Computed values

1. tetragonal NbW4Mo5 [P4/mmm, #123]: r²SCAN+rVV10 (remark: doubtful) average DOS within approximately ±0.2 eV of the Fermi level 0.579 states/eV per atom
2. trigonal ScAlTeO6 [P-31c, #163], negative charge carriers (e⁻): r²SCAN+SOC S (900 K, doping 1e+18 cm⁻³) -760 μV K⁻¹, S (900 K, doping 1e+19 cm⁻³) -561 μV K⁻¹, S (900 K, doping 1e+20 cm⁻³) -364 μV K⁻¹, S (900 K, doping 1e+21 cm⁻³) -175 μV K⁻¹
3. orthorhombic CsMgUF6 [Imma, #74]: r²SCAN+U unsigned quadrupole coupling constant (QCC) of Mg 6.94 MHz, position of the highest-frequency peak in the magnesium NQR spectrum 2.04 MHz
4. tetragonal Zr2HfGeO8 [I-4, #82]: DD-PBE0 calculated VBM–CBM gap 6.15 eV
5. Hf2TiSe4Te2, neutral V(Se) (site 2 of 4) in a sheet, 27 atoms per supercell: optB88-vdW (remark: doubtful) E_vac − EF 4.99 eV
6. FrCrMo2O8 [P-3m1]: r²SCAN+U formation energy per atom -2.13 eV atom⁻¹
7. rhombohedral In2ZrI6 [R-3, #148]: LAK CBM effective mass 1.49 m0
8. rhombohedral Mg2InTaO6 [R3, #146]: r2SCAN meta-GGA atomic volume 11.2 Å³/atom